Simulation summary

Compound	Symmetry	Functional	Result
Sr(SCN)$_2$	C2/c, No. 15	r2SCAN+rVV10	volume of the conventional unit cell 520.8 Å³; number of formula units Z 4; volume per atom 18.60 Å³
HfNi$_4$Pt	F-43m, No. 216	DFT-PBEsol	volume of the unit cell 297.4 Å³; number of formula units Z 4
phase III Na$_2$SO$_4$	-	DFT-PBE	unit cell volume (Z = 4) 365.9 Å³
rock-salt InAs	Fm-3m	DFT-r2SCAN	unit cell volume (8 atoms) 183.7 Å³; volume per atom 22.96 Å³
Au$_2$CuInSn	P3m1, No. 156	DFT-PBE	volume of the conventional unit cell (5 atoms) 103.5 Å³; volume per atom 20.69 Å³
MgIn$_2$Po$_4$	I-42m, No. 121	DFT-HSE06	volume of the unit cell (Z = 2) 538.4 Å³; volume per atom 38.46 Å³
Pb$_2$MgSnS$_5$	Cmc2$_1$, No. 36	r2SCAN+rVV10	cell volume (36 atoms) 856.8 Å³; volume per atom 23.80 Å³
CuBe$_2$GaTe$_4$	I-4, No. 82	r2SCAN+rVV10	conventional cell volume 393.6 Å³; number of atoms in the cell 16
PaMnFeP$_2$	I-4m2, No. 119	DFT-r2SCAN	unit cell volume (10 atoms) 139.8 Å³
VS$_2$	Fmm2, No. 42	rev-vdW-DF2	unit cell volume 204.8 Å³; number of formula units Z 4
Y$_6$Zr$_{21}$C$_{26}$	Fm-3m, No. 225	DFT-PBEsol	cell volume V 2864 Å³; number of formula units Z 4
ScHf2Sb	Cmcm	DFT-r2SCAN	conventional cell volume 356.3 Å³; number of formula units Z 4; volume per atom 22.27 Å³
ZnSiN$_2$	I-42d, No. 122	DFT-r2SCAN	unit cell volume 163.7 Å³; number of formula units Z 4
MgCd$_6$Te$_7$	R3m, No. 160	DFT-PBEsol	volume of the unit cell (hexagonal axes) 1433 Å³; number of atoms in the cell 42
RbAlBiH	R3m	WC	cell volume V (hexagonal axes, 12 atoms) 340.2 Å³
Cd$_5$ZnS$_4$Se$_2$	Cm, No. 8	DFT-PBEsol	cell volume (Z = 2) 594.4 Å³